First-principles data

When cubic Ag3P6Pd20 (space group Fm-3m) is calculated with r²SCAN, the elastic constant (C11) is 227 GPa, the elastic constant (C12) is 138 GPa and the elastic constant (C44) is 37.4 GPa.
We ran r²SCAN on hexagonal HfLa3P5 (space group P63/mcm) and found that its elastic constant (C11) is 148 GPa, its elastic constant (C12) is 56.6 GPa, its elastic constant (C13) is 49.1 GPa, its elastic constant (C33) is 119 GPa and its elastic constant (C44) is 49.5 GPa.
We ran r2SCAN+rVV10 on monoclinic Al2As4Ba2Sr (space group C2/m) and found that its elastic constant (C11) is 83.3 GPa, its elastic constant (C12) is 19.5 GPa, its elastic constant (C13) is 20.4 GPa, its elastic constant (C22) is 95.4 GPa, its elastic constant (C23) is 26.3 GPa and its elastic constant (C33) is 84.7 GPa.
When Hg2ZnTe3 (space group Cc) is calculated with r2SCAN+rVV10, the elastic constant (C11) is 72.8 GPa, the elastic constant (C12) is 35.2 GPa, the elastic constant (C13) is 29.9 GPa, the elastic constant (C22) is 73.8 GPa, the elastic constant (C23) is 30.1 GPa and the elastic constant (C33) is 77.4 GPa.
When triclinic Ca2O6TaV (space group P-1) is calculated with r2SCAN+U, the elastic constant (C44) is 106 GPa, the elastic constant (C55) is 92.4 GPa, the elastic constant (C66) is 106 GPa, the elastic constant (C14) is -1.7 GPa, the elastic constant (C15) is -0.5 GPa and the elastic constant (C16) is 4.3 GPa.
When Mg5Ag2Ga2 (space group C2/m) is calculated with r²SCAN, the elastic constant (C44) is 21.8 GPa, the elastic constant (C55) is 25.7 GPa, the elastic constant (C66) is 41.9 GPa, the elastic constant (C15) is 1.3 GPa, the elastic constant (C25) is 3.3 GPa and the elastic constant (C35) is -19.6 GPa.
When monoclinic As4Ba2CaIn2 (space group C2/m) is calculated with r2SCAN+rVV10, the elastic constant (C11) is 70.0 GPa, the elastic constant (C12) is 23.7 GPa, the elastic constant (C13) is 22.8 GPa, the elastic constant (C22) is 97.9 GPa, the elastic constant (C23) is 27.9 GPa and the elastic constant (C33) is 83.9 GPa.
When orthorhombic NbZnZr6 (space group Fmmm) is calculated with r²SCAN, the elastic constant (C44) is 53.3 GPa, the elastic constant (C55) is 13.1 GPa and the elastic constant (C66) is 56.7 GPa.
When YBiCu2O2Se2 (space group P4mm) is calculated with r²SCAN, the elastic constant (C11) is 172 GPa, the elastic constant (C12) is 58.6 GPa, the elastic constant (C13) is 59.7 GPa, the elastic constant (C33) is 110 GPa, the elastic constant (C44) is 28.8 GPa and the elastic constant (C66) is 44.2 GPa.
When Cu3Au4Zn (space group I4/mmm) is calculated with r²SCAN, the elastic constant (C11) is 196 GPa, the elastic constant (C12) is 116 GPa, the elastic constant (C13) is 148 GPa, the elastic constant (C33) is 155 GPa, the elastic constant (C44) is 63.5 GPa and the elastic constant (C66) is 14.5 GPa.
We ran r2SCAN+U on C-type chromium metaphosphate and found that its elastic constant (C11) is 147 GPa, its elastic constant (C12) is 40.0 GPa, its elastic constant (C13) is 20.9 GPa, its elastic constant (C22) is 127 GPa, its elastic constant (C23) is 35.4 GPa and its elastic constant (C33) is 108 GPa.
When rhombohedral CSSc2 (space group R-3m) is calculated with r²SCAN, the elastic constant (C11) is 267 GPa, the elastic constant (C12) is 70.7 GPa, the elastic constant (C13) is 63.9 GPa, the elastic constant (C33) is 260 GPa, the elastic constant (C44) is 98.5 GPa and the elastic constant (C14) is 8.6 GPa.
When orthorhombic CsO5PV (space group P212121) is calculated with r2SCAN+U, the elastic constant (C44) is 16.0 GPa, the elastic constant (C55) is 22.1 GPa and the elastic constant (C66) is 12.1 GPa.
When monoclinic CaCrCuS3 (space group P21/m) is calculated with r²SCAN, the elastic constant (C46) is -0.3 GPa.
When monoclinic LaScY4 (space group C2/m) is calculated with r²SCAN, the elastic constant (C11) is 62.0 GPa, the elastic constant (C12) is 29.2 GPa, the elastic constant (C13) is 17.7 GPa, the elastic constant (C22) is 47.9 GPa, the elastic constant (C23) is 29.6 GPa and the elastic constant (C33) is 60.3 GPa.
We ran r²SCAN on cubic Ni4ZnZr (space group F-43m) and found that its elastic constant (C11) is 269 GPa, its elastic constant (C12) is 147 GPa and its elastic constant (C44) is 91.6 GPa.
When CoPt3 (space group P4/mmm) is calculated with r²SCAN, the elastic constant (C11) is 471 GPa, the elastic constant (C12) is 120 GPa, the elastic constant (C13) is 190 GPa, the elastic constant (C33) is 342 GPa, the elastic constant (C44) is 96.8 GPa and the elastic constant (C66) is 58.8 GPa.
We ran r²SCAN on cubic AlIrRuTi (space group F-43m) and found that its elastic constant (C11) is 454 GPa, its elastic constant (C12) is 143 GPa and its elastic constant (C44) is 145 GPa.
We ran r2SCAN+rVV10 on monoclinic CrPS3Se (space group C2/m) and found that its elastic constant (C11) is 119 GPa, its elastic constant (C12) is 34.3 GPa, its elastic constant (C13) is 10.1 GPa, its elastic constant (C22) is 78.1 GPa, its elastic constant (C23) is 10.8 GPa and its elastic constant (C33) is 32.9 GPa.
We ran r²SCAN on ScZr5N4 (space group C2/m) and found that its elastic constant (C44) is 80.5 GPa, its elastic constant (C55) is 89.2 GPa, its elastic constant (C66) is 126 GPa, its elastic constant (C15) is -12.7 GPa, its elastic constant (C25) is 14.2 GPa and its elastic constant (C35) is 18.2 GPa.
When orthorhombic AlCaZn (space group Imm2) is calculated with r²SCAN, the elastic constant (C44) is 35.7 GPa, the elastic constant (C55) is 55.7 GPa and the elastic constant (C66) is 33.4 GPa.
We ran r2SCAN+rVV10 on tetragonal CuPS4Sr (space group I-4) and found that its elastic constant (C16) is -4.0 GPa.
We ran r²SCAN on orthorhombic zirconium tungstate (ZrW2O8) (space group Pmn21) and found that its elastic constant (C44) is 43.0 GPa, its elastic constant (C55) is 12.6 GPa and its elastic constant (C66) is 31.3 GPa.
When orthorhombic FeRu3V4 (space group Pmmm) is calculated with r²SCAN, the elastic constant (C44) is 57.9 GPa, the elastic constant (C55) is 107 GPa and the elastic constant (C66) is 103 GPa.